TiCr3Te8 (space group No. 166), free-standing 2D crystal, N = 2 layers by rev-vdW-DF2 (remark: doubtful) => cleavage energy E_cl 0.40 J/m^2
uranyl difluoride (space group No. 166), free-standing 2D crystal, N = 2 layers by rVV10+SOC => cleavage energy E_cl 0.26 J/m^2
TiS2 (space group P63mc), sheet, 5 layers by r²SCAN+D3(BJ) => cleavage energy E_cl 0.42 J/m^2
ordered InSe0.75S0.25 (space group No. 6), free-standing 2D crystal, N = 2 layers by rVV10 => cleavage energy E_cl 0.35 J/m^2
GeAsSe (space group C2/m), sheet, 2 layers by rVV10 => cleavage energy E_cl 0.46 J/m^2
ordered HfS0.2Se1.8 (space group No. 8), free-standing 2D crystal, N = 2 layers by r²SCAN+D3(BJ) => cleavage energy E_cl 0.36 J/m^2
indium(III) sulfide (space group No. 8), free-standing 2D crystal, N = 3 layers by HSE06+D3 => cleavage energy E_cl 0.23 J/m^2
Hf2TiS5Se (space group Cm), sheet, 1 layer by r²SCAN+rVV10 => cleavage energy E_cl 0.30 J/m^2
ordered MoSe0.5Te1.5 (space group No. 12), free-standing 2D crystal, N = 2 layers by r²SCAN+rVV10 => cleavage energy E_cl 0.36 J/m^2
rhenium ditelluride (space group No. 2), free-standing 2D crystal, N = 2 layers by HSE06+D3 => cleavage energy E_cl 0.33 J/m^2
AlGeTe3 (space group No. 36), free-standing 2D crystal, N = 2 layers by rev-vdW-DF2 => cleavage energy E_cl 0.30 J/m^2
ZrSnS3Se (space group Pmn21), sheet, 3 layers by rVV10 => cleavage energy E_cl 0.37 J/m^2